DFT results

Compound & Theory & Remark & Result \\
\hline
P4/mmm SrNb4O6(001) on Fd-3m C(100) & r2SCAN+rVV10 with HSE06 band edges & this method failed a lab check: a barrier's change between two metals on one substrate & electron barrier 4.26 eV; hole barrier 1.05 eV \\
interface between Mo(110) and Li-terminated LiAlO2(101) (γ-LiAlO2 type) & r2SCAN+rVV10 with HSE06 band edges & - & electron barrier 1.59 eV \\
Au3Zn on ZnO(000-1) & r2SCAN with HSE06 band edges & this method failed its lab check & electron barrier 1.45 eV; hole barrier 1.05 eV \\
cubic PdAs2(111) deposited on monoclinic CaTiSiO5(100) & r2SCAN+rVV10 with HSE06 band edges & this method failed a lab check: a barrier's change between two metals on one substrate & electron barrier 0.71 eV; hole barrier 4.03 eV \\
interface between Tl(0001) and SrO(001) (rock salt type) & r2SCAN+rVV10 with HSE06 band edges & - & electron barrier 2.32 eV \\
cubic LaNi2(111) deposited on rhombohedral InF3(0001) & r2SCAN+rVV10 with HSE06 band edges & this method failed a lab check: a barrier's change between two metals on one substrate & electron barrier 0.01 eV; hole barrier 6.43 eV \\
CuZn(110) on Ga2O3(100) (β-gallia structure) & r2SCAN+rVV10 with HSE06 band edges & - & electron barrier 0.55 eV \\
amorphous Ga0.7Zr0.3O1.65/4H-SiC gate stack & r2SCAN with hybrid band edges & a learned potential made the glass; this method failed a lab check: barrier for electrons & electron barrier -0.162 eV \\
cubic AuZn(110) deposited on trigonal HfS2(0001) & r2SCAN+rVV10 with HSE06 band edges & this method failed a lab check: a barrier's change between two metals on one substrate & electron barrier 0.23 eV; hole barrier 1.61 eV \\
cubic Pd(111) deposited on cubic Rb2TeCl6(111) & r2SCAN+rVV10 with HSE06 band edges & this method failed a lab check: a barrier's change between two metals on one substrate & electron barrier 0.910 eV; hole barrier 2.16 eV \\
Zr on InGaAs2(110) & r2SCAN with HSE06 band edges & this method failed a lab check: a barrier's change between two contacts on one III–V crystal; this method failed a lab check: a barrier's change between two nitrides or other such compounds on Si or Ge & electron barrier -0.10 eV; hole barrier 0.61 eV \\
ZrSi2 contact on InAlP2(001) & r2SCAN with HSE06 band edges & this method failed a lab check: a barrier's change between two contacts on one III–V crystal; this method failed a lab check: a barrier's change between two nitrides or other such compounds on Si or Ge & electron barrier 1.17 eV; hole barrier 1.07 eV \\
trigonal Ta2N(11-2-1) deposited on cubic LiAlSi(110) & r2SCAN+rVV10 with HSE06 band edges & this method failed a lab check: a barrier's change between two metals on one substrate & electron barrier 0.25 eV; hole barrier 0.22 eV \\
cubic Co2MnSi(211) deposited on trigonal MgBr2(0001), fit 2 & r2SCAN+rVV10 with HSE06 band edges & this method failed a lab check: a barrier's change between two metals on one substrate & electron barrier 1.02 eV; hole barrier 4.44 eV \\
cubic VTc(100) deposited on cubic RbHgF3(100) & r2SCAN+rVV10 with HSE06 band edges & this method failed a lab check: a barrier's change between two metals on one substrate & electron barrier -0.148 eV; hole barrier 2.37 eV \\
cubic VN(100) deposited on tetragonal Ba2CaWO6(001) & r2SCAN+rVV10 with HSE06 band edges & this method failed a lab check: a barrier's change between two metals on one substrate & electron barrier 0.86 eV; hole barrier 3.38 eV \\
TaSi2 on GaN(0001) & r2SCAN with HSE06 band edges & this method failed its lab check & electron barrier 0.25 eV; hole barrier 2.90 eV \\
NbRh3 contact on 3C-SiC(001) & r2SCAN with HSE06 band edges & this method failed its lab check & electron barrier 0.73 eV; hole barrier 1.49 eV \\
hexagonal SrAg5(0001) deposited on trigonal La2O3(0001) & r2SCAN+rVV10 with HSE06 band edges & this method failed a lab check: a barrier's change between two metals on one substrate & electron barrier 1.72 eV; hole barrier 3.55 eV \\
monolayer SnSe on RhTe2 & r2SCAN+rVV10 with HSE06 band edges & this method failed a lab check: a barrier's change between two contacts, against spectra & electron barrier 1.31 eV; hole barrier 0.236 eV \\
Na contact on GaN(000-1) & r2SCAN with HSE06 band edges & this method failed its lab check & electron barrier 2.04 eV; hole barrier 1.12 eV \\
ErH2 contact on AlN(0001) & r2SCAN with HSE06 band edges & this method failed its lab check; 4f levels left out & electron barrier 1.11 eV; hole barrier 4.50 eV \\
Sc3Si5 contact on O-terminated diamond(001) & r2SCAN with HSE06 band edges & this method failed its lab check & electron barrier 2.95 eV; hole barrier 2.34 eV \\
Ti contact on AlAs(110) & r2SCAN with HSE06 band edges & this method failed a lab check: a barrier's change between two contacts on one III–V crystal; this method failed a lab check: a barrier's change between two nitrides or other such compounds on Si or Ge & electron barrier 0.66 eV; hole barrier 1.34 eV \\